Computed values

Compound & Space group & System & Functional & Remark & Electronic heat capacity coefficient [mJ/(mol K²)] \\
\hline
HfZrCoNi intermetallic & Amm2 & - & PBEsol+DMFT & - & 8.328 \\
LaCuSb$_2$O$_7$Cl & P4/mmm & at p = 3 GPa & PBEsol+DMFT & - & 14.32 \\
manganese aluminum boride MAB phase (Mn2AlB2) & - & +2% uniaxial strain parallel to [100] & PBEsol+DMFT & - & 18.365 \\
Mn3Pt & R-3m & - & PBEsol+DMFT & - & 57.12 \\
TiRhCu2 & I4/mmm & - & PBEsol+DMFT & - & 4.568 \\
Zr4Ni & I4/mmm & - & PBEsol+DMFT & - & 14.105 \\
Fe3Al2 & Fdd2 & (100) surface, 6.4 Å film & PBEsol+DMFT & doubtful: the cells may differ in a second way, such as a distortion that only some of them made, so their differences needn't come from the stated change & 87.05 \\
Ta$_2$V$_2$CrMn intermetallic & P4mm & - & PBEsol+DMFT & - & 14.586 \\
Ba2SrRuSb2O6 & P-3m1 & - & PBEsol+DMFT & - & 7.24 \\
TaIrCo intermetallic & P6$_3$/mmc & (10$\bar{1}$0) face, 3.7 Å thick & PBEsol+DMFT & - & 8.289 \\
V$_2$Sn$_3$S$_{10}$ (vanadium tin sulfide) & C2/m & 2D form, 2 monolayers & PBEsol+DMFT & - & 59.76 \\
TiTaCo$_2$Al$_4$ intermetallic & P4mm & - & PBEsol+DMFT & - & 14.840 \\